DFT results

## CN4Si2 (Aea2, #41)
AFQMC on cohesion (with the RPA's size correction) results
cohesive energy from auxiliary-field quantum Monte Carlo: 5.93 eV/atom
relative correlation contribution to the cohesive energy: 37 %